Simulation summary

## tetragonal TcIr4 in I4/m, (301) slab
r²SCAN results
WF: 4.9 eV

## triclinic CsLaSn2Br8 in P-1
r2SCAN+rVV10 results
average Bader volume of Cs: 39.4 Å³
average Bader volume of La: 22.0 Å³
average Bader volume of Sn: 27.6 Å³
average Bader volume of Br: 39.9 Å³

## tetragonal zinc fluoride (110)/silicon carbide (110) (F-43m) junction
r2SCAN+rVV10 results
work of separation W_sep: 1.60 J m-2
d_min (film–substrate): 1.64 Å
dipole-induced potential shift at the interface: -0.455 eV

## tetragonal ZrGaAl2 in I4/mmm
MACE-MPA-0 (machine-learned potential) results
atomic volume: 17 Å^3/atom